r2SCAN meta-GGA predicts that Al4Ge3 in Pnnm has a formation energy from the elements of 0.0 eV/atom.
r2SCAN meta-GGA gives LiTbO2 in Pnma a phonon free energy at 50 K of 62 meV atom⁻¹, a phonon free energy at 100 K of 60 meV atom⁻¹, a phonon free energy at 200 K of 51 meV atom⁻¹, a phonon free energy at 298 K of 34 meV atom⁻¹, a phonon free energy at 600 K of -54 meV atom⁻¹ and a phonon free energy at 1000 K of -228 meV atom⁻¹.
r2SCAN + SOC predicts that electrons in wurtzite zinc telluride in P63mc has a thermopower S with 1e+18 carriers/cm³ at 600 K of -392 uV/K, a thermopower S with 1e+19 carriers/cm³ at 600 K of -230 uV/K, a thermopower S with 1e+20 carriers/cm³ at 600 K of -146 uV/K and a thermopower S with 1e+21 carriers/cm³ at 600 K of -96 uV/K.
HSE06 hybrid DFT predicts that C17H11N5O2 in P-1 has a calculated smallest valence-to-conduction band separation at the same k-point of 2.28 eV and a calculated energy gap including spin-orbit interaction of 2.24 eV.
GGA-PBEsol gives Cs2SnS2O8 in R-3m a calculated smallest valence-to-conduction band gap at the same k-point of 3.966 eV.
HISS gives a (10-10) film of MgSc2SnO6 (about 9 Å thick, orientation given in the ordered crystal's axes, with indium in place of the outermost scandium) a calculated smallest valence-to-conduction band gap at the same k-point of 2.820 eV.
r2SCAN meta-GGA predicts that BaRh2O4 in Pmmn has a calculated bandgap energy of 1.8 eV.
r2SCAN+U gives LiInMo3O8 in P3m1 a CBM effective mass of 4.90 m0.